DFT results

Compound  Space group  Theory  Result
InMn  P6/mmm  AM05  unit cell volume 113.3 Å³; number of formula units Z 3
AgNa2N  P4/mmm, tetragonal  SevenNet-0 (machine-learned potential)  unit-cell volume 93.52 Å³; number of atoms in the cell 4
ordered In$_{0.5}$Al$_{0.5}$Sb$_{0.5}$As$_{0.5}$  P3m1  GGA-PBEsol  cell volume (4 atoms) 114.4 Å³
Ni$_2$YGe$_2$  Fmmm  r²SCAN  unit-cell volume 318.1 Å³; number of atoms in the cell 20
chalcopyrite CdSiSb$_2$  -  r2SCAN+rVV10  unit cell volume 478.4 Å³; number of formula units Z 4
HfTiN2  P4/mmm  PET-OMat-S (machine-learned potential)  cell volume V 129.0 Å³; number of atoms in the cell 12
Ga$_3$Ag$_2$Ca  P6/mmm  GGA-PBEsol  unit cell volume (Z = 1) 113.0 Å³
Ga$_5$PAs$_4$  R3m  PET-MAD-S 1.6 (machine-learned potential)  unit-cell volume (hexagonal axes) 668.3 Å³; number of formula units Z 3; volume per atom 22.28 Å³